1. Rb6Au2Br3Cl [C2/m]: r2SCAN + SOC VB spin splitting 0.00 meV, valence-band spin-splitting coefficient α 0.00 eV Å, spin splitting ΔCB 0.00 meV, linear spin-splitting coefficient of the conduction band 0.00 eV Å
2. Rb₃K₅H₈ [R-3m]: r2SCAN + SOC VB spin splitting 0.00 meV, valence-band spin-splitting coefficient α 0.00 eV Å, spin splitting ΔCB 0.00 meV, linear spin-splitting coefficient of the conduction band 0.00 eV Å
3. Rb2KH3 [Immm]: r2SCAN + SOC VB spin splitting 0.00 meV, valence-band spin-splitting coefficient α 0.00 eV Å, spin splitting ΔCB 0.00 meV, linear spin-splitting coefficient of the conduction band 0.00 eV Å
4. C₁₂H₁₀Cl₂N₂ [P-1]: r2SCAN + SOC VB spin splitting 0.00 meV, valence-band spin-splitting coefficient α 0.00 eV Å, spin splitting ΔCB 0.00 meV, linear spin-splitting coefficient of the conduction band 0.00 eV Å
5. ZnTa2O6 [C2/m]: r2SCAN + SOC VB spin splitting 0.00 meV, valence-band spin-splitting coefficient α 0.00 eV Å, spin splitting ΔCB 0.00 meV, linear spin-splitting coefficient of the conduction band 0.00 eV Å
6. C₁₈H₁₇BrOTi [P-1]: r2SCAN + SOC VB spin splitting 0.00 meV, valence-band spin-splitting coefficient α 0.00 eV Å, spin splitting ΔCB 0.00 meV, linear spin-splitting coefficient of the conduction band 0.00 eV Å
7. Li₆CdI₈ [Fm-3m]: r2SCAN + SOC VB spin splitting 0.00 meV, valence-band spin-splitting coefficient α 0.00 eV Å, spin splitting ΔCB 0.00 meV, linear spin-splitting coefficient of the conduction band 0.00 eV Å
8. SrZnOSe [P2₁2₁2₁]: r2SCAN + SOC VB spin splitting 9 meV, valence-band spin-splitting coefficient α 0.12 eV Å, spin splitting ΔCB 0.00 meV
9. Cs₂ZrF₆ [P-3m1]: r2SCAN + SOC VB spin splitting 0.00 meV, valence-band spin-splitting coefficient α 0.00 eV Å, spin-orbit split-off energy of the conduction band 0.092 eV, spin splitting ΔCB 0.00 meV, linear spin-splitting coefficient of the conduction band 0.00 eV Å
10. K₈P₂S [Immm]: r2SCAN + SOC VB spin splitting 0.00 meV, valence-band spin-splitting coefficient α 0.00 eV Å, spin splitting ΔCB 0.00 meV, linear spin-splitting coefficient of the conduction band 0.00 eV Å
11. C₁₁H₁₅N₃OS [P-1]: r2SCAN + SOC VB spin splitting 0.00 meV, valence-band spin-splitting coefficient α 0.00 eV Å, spin splitting ΔCB 0.00 meV, linear spin-splitting coefficient of the conduction band 0.00 eV Å
12. Na₃LiBr₄ [Cmmm]: r2SCAN + SOC VB spin splitting 0.00 meV, valence-band spin-splitting coefficient α 0.00 eV Å, spin splitting ΔCB 0.00 meV, linear spin-splitting coefficient of the conduction band 0.00 eV Å
13. Hg(NH₂)Cl [Pmma]: r2SCAN + SOC VB spin splitting 0.00 meV, valence-band spin-splitting coefficient α 0.00 eV Å, spin splitting ΔCB 0.00 meV, linear spin-splitting coefficient of the conduction band 0.00 eV Å
14. TlC₃H₂Se [P-1]: r2SCAN + SOC VB spin splitting 0.00 meV, valence-band spin-splitting coefficient α 0.00 eV Å, spin splitting ΔCB 0.00 meV, linear spin-splitting coefficient of the conduction band 0.00 eV Å
15. Ca8PdN4 [F-43m]: r2SCAN + SOC VB spin splitting 0.00 meV, spin splitting ΔCB 41 meV
16. Ca₂ZrO₄ [Pbam]: r2SCAN + SOC VB spin splitting 0.00 meV, valence-band spin-splitting coefficient α 0.00 eV Å, spin splitting ΔCB 0.00 meV, linear spin-splitting coefficient of the conduction band 0.00 eV Å
17. CH5PO3N2 [P-1]: r2SCAN + SOC VB spin splitting 0.00 meV, valence-band spin-splitting coefficient α 0.00 eV Å, spin splitting ΔCB 0.00 meV, linear spin-splitting coefficient of the conduction band 0.00 eV Å
18. MgP₂ [P4₃2₁2]: r2SCAN + SOC VB spin splitting 13 meV, spin splitting ΔCB 0.00 meV
19. Mg₂InTaN₄ [I-42m]: r2SCAN + SOC VB spin splitting 0.00 meV, spin splitting ΔCB 4 meV
20. CuGa₂AsSe₂ [I-4m2]: r2SCAN + SOC VB spin splitting 1 meV, valence-band spin-splitting coefficient α 0.28 eV Å, spin splitting ΔCB 1 meV, linear spin-splitting coefficient of the conduction band 0.36 eV Å
21. Ca₃SnSi₂O₉ [P2₁/c]: r2SCAN + SOC VB spin splitting 0.00 meV, valence-band spin-splitting coefficient α 0.00 eV Å, spin splitting ΔCB 0.00 meV, linear spin-splitting coefficient of the conduction band 0.00 eV Å
22. Rb3Bi2SbTe6 [C2/m]: r2SCAN + SOC VB spin splitting 0.00 meV, valence-band spin-splitting coefficient α 0.00 eV Å, spin splitting ΔCB 0.00 meV, linear spin-splitting coefficient of the conduction band 0.00 eV Å
23. Rb₂CaThTe₄ [P2/m]: r2SCAN + SOC VB spin splitting 0.00 meV, valence-band spin-splitting coefficient α 0.00 eV Å, spin splitting ΔCB 0.00 meV, linear spin-splitting coefficient of the conduction band 0.00 eV Å
24. pyrochlore Tl₂Pt₂O₇: r2SCAN + SOC VB spin splitting 0.00 meV, valence-band spin-splitting coefficient α 0.00 eV Å, spin splitting ΔCB 0.00 meV, linear spin-splitting coefficient of the conduction band 0.00 eV Å